Simulation summary

r²SCAN run on tetragonal Ba4SrO5 (space group I4/m, #87) finished: ab-plane hole mass = 6.4 m₀, m_h* along c = 0.39 m₀
r²SCAN run on trigonal Rb3Ge2TaO8 (space group P-3m1, #164) finished: ab-plane hole mass = 4.7 m₀, m_h* along c = 3.0 m₀